DFT results

Crystal; Symmetry; Functional; Result
monoclinic ZnRu2Ba2Sb4; Cm; r²SCAN; "unit cell volume 986.8 Å³; number of formula units Z 4"
tetragonal SnTe3; P4/mmm; r²SCAN; "unit cell volume 129.4 Å³; number of formula units Z 1"
Mn7SiO12; I41/acd; rev-vdW-DF2; "unit cell volume 1669 Å³; number of formula units Z 8; volume per atom 10.43 Å³"
trigonal CoMn2V3; P-3m1; r²SCAN; "unit cell volume 71.76 Å³; number of formula units Z 1"
orthorhombic MnO (manganese(II) oxide); Cmc21; r2SCAN+U; "unit cell volume 423.0 Å³; number of atoms in the cell 32; volume per atom 13.22 Å³"
HfPd7Sb2; I4/mmm; r²SCAN; unit cell volume (Z = 2) 357.8 Å³
tetragonal Ru9CrV2; P4/mmm; PBEsol; unit cell volume (Z = 1) 157.9 Å³
hexagonal WC; P-6m2; MS-PBEl; "unit cell volume 20.83 Å³; number of atoms in the cell 2; volume per atom 10.41 Å³"
cotunnite-type strontium hydride; Pnma; r²SCAN; "unit cell volume (Z = 4) 178.0 Å³; volume per atom 14.83 Å³"
GaAlP2; Pmc21; MACE-MPA-0 (machine-learned potential); "unit cell volume 167.4 Å³; number of atoms in the cell 8"
monoclinic Be2CdRbCsO4; Cm; PBEsol; "unit cell volume 251.9 Å³; number of formula units Z 2"
KBrCl2; P63/mmc; LDA; unit cell volume (Z = 2) 289.1 Å³
monoclinic In4NSbAs2; Pm; PET-OMAD-S (machine-learned potential); unit cell volume (8 atoms) 206.4 Å³
tetragonal ZrCoLa2O6; P4/mmm; PBEsol; "unit cell volume 125.4 Å³; number of atoms in the cell 10"
monoclinic NbTaLu2O8; C2; HSE06; "unit cell volume 286.6 Å³; number of atoms in the cell 24"
tetragonal K2RbOCl; P4/mbm; PBEsol; unit cell volume (10 atoms) 274.7 Å³